Compound; Space group; Case; Theory; Remark; Result
monoclinic IrV3O9 (100) surface; C2/c; on: cation, u: V 0; r2SCAN+U with 0 eV on V; -; "E_ads(H2O) on a metal or metalloid ion -1.24 eV; E_ads(NH3) on a metal or metalloid ion -1.30 eV; ΔΔE_ads(H2O − NH3) at a metal/metalloid ion site 0.06 eV"
ZnMoO4; P2/c; (010) surface; r2SCAN; -; "E_ads(H2O) on a metal or metalloid ion -0.75 eV; E_ads(CO) on a metal or metalloid ion -0.28 eV; ΔΔE_ads(CO − H2O) at a metal/metalloid ion site 0.47 eV"
LiGaSi2O6; P21/c; (110) surface, on: cation; r2SCAN; with the H2O split; "E_ads(H2O) on a metal or metalloid ion -1.54 eV; ΔΔE_ads(H2O − NH3) at a metal/metalloid ion site -0.22 eV"